Calculated properties

* Ba6RhN2Cl3 (No. 12): r²SCAN+rVV10 energy spacing of the two uppermost valence bands 0.08 eV
* film of Ti5Si3(10-10) on Bi4Ge3O12(110): r²SCAN+rVV10 with HSE06 band edges (remark: this method failed a lab check: a barrier's change between two metals on one substrate) Schottky barrier Φp 3.06 eV
* Rb4NiF6 (No. 167): r²SCAN+U in-plane (ab) electron effective mass 0.97 mₑ, effective electron mass in the c direction 0.98 mₑ
* La3Pd6Zn2Al (No. 164), (10-10) surface plane, thickness t = 4.9 Å: WC calculated E_gap 0.00 eV